DFT results

Calculations on trigonal Co₆NiSn₂Ta₂ in P3m1, no. 156 with r2SCAN+rVV10 yield a unit-cell volume of 147.8 Å³ and a number of formula units Z of 1.
Calculations on tetragonal Ac₂SeTe in P4/mmm, no. 123 with r2SCAN+rVV10 yield a unit cell volume of 123.7 Å³, a number of formula units Z of 1 and a volume per atom of 30.92 Å³.
With PBEsol, we obtain for hexagonal sodium oxide in P6₃mc, no. 186 a conventional cell volume of 86.51 Å³ and a number of formula units Z of 2.
With LDA, we obtain for orthorhombic HgPb₃SeTe₃ in Amm2, no. 38 a volume of the unit cell of 494.6 Å³ and a number of atoms in the cell of 16.
Calculations on rhombohedral I₂Y in R3m, no. 160 with r²SCAN yield a unit cell volume (hexagonal axes, 9 atoms) of 340.6 Å³.
With r²SCAN, we obtain for rhombohedral ThYZn₁₇ in R3m, no. 160 a unit cell volume (hexagonal axes, Z = 3) of 895.5 Å³.
Calculations on monoclinic BaCF in C2/m, no. 12 with HSE06 yield a unit cell volume of 258.2 Å³ and a number of formula units Z of 4.
Calculations on tetragonal NbPt₆Zn in P4/mmm, no. 123 with r²SCAN yield a conventional cell volume (Z = 1) of 121.6 Å³.
Calculations on cubic strontium chloride with PBEsol, at 300 K with vibrations, on the crystal relaxed again in that yield a cell volume of 337.6 Å³ and a number of formula units Z of 4.
Calculations on orthorhombic Ag₄Au₂NbS₄Se₄Ta in Pmm2, no. 25 with PET-MAD-S 1.6 (machine-learned potential) yield a volume of the conventional unit cell of 450.7 Å³, a number of formula units Z of 1 and a volume per atom of 28.17 Å³.
With HSE06, we obtain for tetragonal Cu₅MgSn in P4/mmm, no. 123 a unit cell volume (7 atoms) of 106.6 Å³.
With r²SCAN, we obtain for triclinic Hf₂N₉Sc₈ in P1̄, no. 2 a unit cell volume of 229.1 Å³ and a number of atoms in the cell of 19.
With HSE06, we obtain for hexagonal BaBiK in P6̄2m, no. 189 a volume of the conventional unit cell (Z = 3) of 386.3 Å³.
Calculations on trigonal BInN₂ in P3m1, no. 156 with PET-MAD-S 1.6 (machine-learned potential) yield a volume of the unit cell of 42.19 Å³ and a number of atoms in the cell of 4.
With r²SCAN, we obtain for tetragonal MgPdZn₂ in P4/mmm, no. 123 a conventional cell volume (4 atoms) of 59.72 Å³ and a volume per atom of 14.93 Å³.
With PBEsol, we obtain for orthorhombic Pt₂Ta₃ in Fmmm, no. 69 (remark: doubtful: it relaxed to a cell whose proportions differ from the given one's by over 8%) a conventional cell volume (Z = 4) of 333.2 Å³.
With r²SCAN, we obtain for orthorhombic As₂BaCaPt in Cmc2₁, no. 36 a unit cell volume of 513.0 Å³ and a number of formula units Z of 4.
Calculations on monoclinic CoO₄Sr₂ in C2/m, no. 12 with r2SCAN+U yield a unit cell volume of 367.4 Å³ and a number of formula units Z of 4.
With SevenNet-0 (machine-learned potential), we obtain for monoclinic Co₂PdPt in C2/m, no. 12 a volume of the conventional unit cell of 108.0 Å³ and a number of formula units Z of 2.
Calculations on monoclinic BrF₃HSiY in P2/m, no. 10 with r²SCAN yield a unit-cell volume (28 atoms) of 560.6 Å³.
With PBE, we obtain for tetragonal CsNaS in P4/nmm, no. 129 a volume of the conventional unit cell of 186.6 Å³, a number of atoms in the cell of 6 and a volume per atom of 31.11 Å³.
Calculations on monoclinic Nb₃O₂₀Ta₅ in C2/m, no. 12 with r²SCAN yield a unit-cell volume of 1580 Å³ and a number of formula units Z of 4.
Calculations on Rb2TlPdCl5 in Cmcm with r²SCAN yield a unit cell volume of 1029 Å³ and a number of atoms in the cell of 36.
With PET-OMAD-S (machine-learned potential), we obtain for monoclinic Al₆As₂N₃P in Cm, no. 8 a unit cell volume (Z = 2) of 366.7 Å³ and a volume per atom of 15.28 Å³.